K₂Ga₂O₇B₂ [P321] by r2SCAN meta-GGA -> wavenumber of the highest-lying longitudinal polar phonon 1371 1/cm
CuGd₂RbSe₄ [Cmcm] by r2SCAN+rVV10 and PBEsol -> wavenumber of the highest-lying longitudinal polar phonon 213 1/cm
LaAlO3 [Cmcm] by r2SCAN meta-GGA -> wavenumber of the highest-lying longitudinal polar phonon 904 1/cm
Sc₂CuAgO₄ [P6̄m2] by r2SCAN meta-GGA -> wavenumber of the highest-lying longitudinal polar phonon 746 1/cm
Cr₄GaCuS₈ [F4̄3m] by r2SCAN and HSE06 -> wavenumber of the highest-lying longitudinal polar phonon 396 1/cm
ZrMnRbF₇ [Cmcm] by r2SCAN+U and HSE06 (remark: has imaginary modes) -> wavenumber of the highest-lying longitudinal polar phonon 601 1/cm
La3CuGeSe7 [P63] by r2SCAN and r2SCAN+rVV10 -> wavenumber of the highest-lying longitudinal polar phonon 305 1/cm
BaGdCuTe3 [Cmcm] by r2SCAN+rVV10 and PBEsol -> wavenumber of the highest-lying longitudinal polar phonon 170 1/cm
ZnGa2Te2Se2 [P1] by r2SCAN and r2SCAN+rVV10 -> wavenumber of the highest-lying longitudinal polar phonon 259 1/cm
Bi2O3 [P-421c] by r2SCAN meta-GGA -> wavenumber of the highest-lying longitudinal polar phonon 646 1/cm
iodargyrite (silver iodide) by r2SCAN and r2SCAN+rVV10 -> wavenumber of the highest-lying longitudinal polar phonon 121 1/cm; vs experiment: zone-centre LO phonon = 124 cm⁻¹ (β, single crystal, 80 K, A1, Raman)
Al₄Mn₁₃Sb₂Si₂O₂₈ [C2/m] by r2SCAN+U and HSE06 -> wavenumber of the highest-lying longitudinal polar phonon 971 1/cm